[r²SCAN+rVV10] Sc7InO12 (Pm): volume of the unit cell (20 atoms) = 208.7 Å³
[r2SCAN meta-GGA] LiCuZnSiS4 (I-4): volume of the unit cell (Z = 2) = 294.7 Å³
[MACE-MPA-0 (machine-learned potential)] Rb₄K₂AsP (C2/m): volume of the unit cell (32 atoms) = 1290 Å³
[r2SCAN meta-GGA] Pt4CuZn3 (I4/mmm): volume of the unit cell (16 atoms) = 224.2 Å³
[r2SCAN meta-GGA] Ca₂ZnGa (Pmc2₁): volume of the unit cell (8 atoms) = 210.6 Å³
[CHGNet 0.3.0 (machine-learned potential)] K₂WAuF₆ (Fm3̄m): volume of the unit cell = 921.4 Å³, number of atoms in the cell = 40, volume per atom = 23.04 Å³
[GGA-PBE] lutetium niobate (P2₁): volume of the unit cell = 141.5 Å³, number of atoms in the cell = 12
[PET-MAD-S 1.6 (machine-learned potential)] CuAl2-type Zr₂Ni: volume of the unit cell (12 atoms) = 222.6 Å³
[SevenNet-0 (machine-learned potential)] CoPd2Ni5 (C2/m): volume of the unit cell (Z = 2) = 196.4 Å³
[r²SCAN+D3(BJ)] Sb₂Ga₂STeSe₄ (Cm): volume of the unit cell = 509.4 Å³, number of formula units Z = 2
[r2SCAN meta-GGA] Cs₃LuCl₆ (I4/m): volume of the unit cell (20 atoms) = 755.0 Å³
[r²SCAN+rVV10] CaSn₃Cl₈ (R3̄m): volume of the unit cell (hexagonal axes) = 1029 Å³, number of atoms in the cell = 36
[r2SCAN meta-GGA] CaZn (Cmcm): volume of the unit cell (8 atoms) = 209.1 Å³
[r²SCAN+rVV10] MgCd₂ZnS₄ (I4̄2m): volume of the unit cell (16 atoms) = 365.9 Å³
[r2SCAN meta-GGA] YCoRh₂C (P4/mmm): volume of the unit cell = 67.85 Å³, number of formula units Z = 1
[TPSS] collapsed tetragonal CaFe2As2 (I4/mmm): volume of the unit cell = 162.2 Å³, number of atoms in the cell = 10, volume per atom = 16.22 Å³
[r2SCAN meta-GGA] Th₅Ge₃ (P6₃/mcm): volume of the unit cell = 444.8 Å³, number of formula units Z = 2
[r2SCAN meta-GGA] Mg₃TaN₃ (Cmcm): volume of the unit cell = 366.6 Å³, number of formula units Z = 4, volume per atom = 13.09 Å³
[r2SCAN meta-GGA] SrCaPt₁₀ (Pmmm): volume of the unit cell (12 atoms) = 220.9 Å³
[HSE06+D3] ZnGaPS (R3m): volume of the unit cell (hexagonal axes, 12 atoms) = 238.8 Å³
[PBE+U] GeNi₄O₇ (P6₃): volume of the unit cell = 251.3 Å³, number of atoms in the cell = 24
[r²SCAN+SOC] ZrVPb (I4/mmm): volume of the unit cell = 243.4 Å³, number of formula units Z = 4, volume per atom = 20.29 Å³
[r2SCAN meta-GGA] Gd₂Mn₃Sb₄S₁₂ (P1̄): volume of the unit cell (21 atoms) = 461.2 Å³
[r2SCAN meta-GGA] MgWTe₃O₁₂ (P2): volume of the unit cell (17 atoms) = 230.9 Å³